HSE06 run on inverse perovskite La3InO finished: unit cell volume (5 atoms) = 130.8 Å³
GFN1-xTB (tight binding) run on hcp copper (P63/mmc) finished: unit cell volume = 27.99 Å³, number of atoms in the cell = 2
GGA-PBEsol run on Ti3InN (Pmmm) finished: unit cell volume (Z = 1) = 73.43 Å³
SevenNet-0 (machine-learned potential) run on FeCoGa (I4mm) (remark: doubtful: it relaxed to a cell whose proportions differ from the given one's by over 8%) finished: unit cell volume = 72.80 Å³, number of formula units Z = 2, volume per atom = 12.13 Å³
r²SCAN run on In2GaP3 (P3m1) finished: unit cell volume (Z = 1) = 143.3 Å³
r²SCAN run on CoMnS4 (P21/c) finished: unit cell volume (Z = 2) = 171.2 Å³
r²SCAN run on sodium yttrium carbonate (NaY(CO3)2) (P2) finished: unit cell volume (20 atoms) = 322.8 Å³
r²SCAN+rVV10 run on C14H4O6 (P21/c) finished: unit cell volume (48 atoms) = 477.6 Å³, volume per atom = 9.950 Å³
GFN1-xTB (tight binding) run on anatase TiO2 (I41/amd) finished: unit cell volume (Z = 4) = 122.1 Å³, volume per atom = 10.18 Å³
r²SCAN run on KHf2Pt2BiSb2 (P3m1) finished: unit cell volume (Z = 1) = 213.9 Å³, volume per atom = 26.74 Å³
SevenNet-l3i5 (machine-learned potential) run on MgHgZnO3 (P3m1) finished: unit cell volume (Z = 1) = 68.84 Å³, volume per atom = 11.47 Å³
GGA-PBE run on NaAuAs (P63/mmc) finished: unit cell volume (Z = 2) = 141.8 Å³
r²SCAN run on NZP-type calcium zirconium phosphate finished: unit cell volume (hexagonal axes, 105 atoms) = 1538 Å³
HSE06 run on Ba6ZrO8 (Fm-3m) finished: unit cell volume = 1241 Å³, number of atoms in the cell = 60, volume per atom = 20.69 Å³
SCAN run on BeMgSn2Sb4 (I-42m) finished: unit cell volume = 497.3 Å³, number of formula units Z = 2
GGA-PBEsol run on CaMgC2N4 (P2/m) finished: unit cell volume (Z = 1) = 99.59 Å³